Formula  Space group  Functional  Remark  Result
Ca3Al8B12  P4/mmm  PBEsol  -  magnetic moment 0.00 μB/formula unit
TlBr  P212121  r²SCAN+rVV10  -  total spin moment 0.00 μB per formula unit
MnCoF$_6$  R-3  vdW-DF2  not the ground state  magnetic moment per formula unit 6.0 μB
Sc3Mn2Sn7  Cmmm  PBE  another spin order may be lower  magnetic moment 4.13 μB per formula unit
Sr$_3$La(CN$_2$)$_2$F$_5$  Cm  r²SCAN+rVV10  -  net moment 0.00 μB/formula unit
BiMgO(BO3)  Pnma  r²SCAN+rVV10  -  net magnetic moment 0.00 μB/formula unit
Th2Ni5B4  C2/m  r2SCAN  -  magnetic moment 0.00 μB/formula unit
LiNiAsO$_4$  Pnma  r²SCAN+U  -  total magnetic moment per formula unit 0.00 μB
HgMnF$_5$  C2/c  r²SCAN+U+rVV10  -  magnetic moment 0.00 μB per formula unit
FeRh$_9$Ir$_2$  P4/mmm  r2SCAN  -  total magnetization per formula unit 0.00 μ_B
MnZn4  Im-3m  LDA (VWN)  not the ground state  total magnetic moment 0.00 μB per formula unit
CoCr$_2$VO$_6$  C2  r2SCAN  -  magnetic moment 0.00 μB/formula unit
SrY$_3$Pt$_2$As$_4$  R3m  PBEsol  -  total spin moment 0.00 μB per formula unit
SrWN$_3$  C2/m  r2SCAN  -  magnetic moment 0.00 μB per formula unit
CaCO$_3$  R32  r2SCAN  -  net moment 0.00 μB/formula unit
BaGe$_2$Te$_2$  P-3m1  r²SCAN+rVV10  -  magnetic moment per formula unit 0.00 μB
LaPaO$_4$  R-3m  r2SCAN  -  magnetic moment per formula unit 0.00 μB
Ti2Cd  I4/mmm  r2SCAN  -  net magnetic moment 0.00 μB per formula unit
CuCdAlS$_3$  Cm  r2SCAN  -  magnetic moment 0.00 μB/formula unit
Co$_9$Cu$_5$  Amm2  PBEsol  another spin order may be lower  net magnetic moment 14.20 μB per formula unit
TaSb2  C2/m  r2SCAN  -  total magnetic moment per formula unit 0.00 μB
Fe$_3$Ni$_2$  C2/m  r2SCAN  -  total spin moment per formula unit 9.58 μB
MnIn  P6/mmm  PBEsol  another spin order may be lower  magnetic moment 2.76 μB/formula unit
CuTcO$_4$  Cmcm  r²SCAN+rVV10  -  magnetic moment 0.00 μB per formula unit
Mg$_2$MnI$_6$  C2/m  HSE06  another spin order may be lower  magnetic moment per formula unit 5.00 μB
WSe$_2$  C2/m  rev-vdW-DF2  -  total spin moment 0.00 μB per formula unit
ZrTiI$_5$Br  Cm  r2SCAN  doubtful: the k-mesh, or the interpolation on it, may be too coarse; another spin order may be lower  magnetic moment per formula unit 0.76 μB
Ba2PdGaO2  P4/nmm  r2SCAN  -  magnetic moment per formula unit 0.00 μB
Mn$_4$Sb$_3$  C2/m  r2SCAN  -  magnetic moment 3.81 μB/formula unit
Zn$_2$SnON$_2$  I-4m2  r2SCAN  -  magnetic moment per formula unit 0.00 μB
NbCrIr$_2$  P4/mmm  r2SCAN  -  magnetic moment 0.00 μB/formula unit
Zr2Cd  I4/mmm  r2SCAN  -  net moment 0.00 μB/formula unit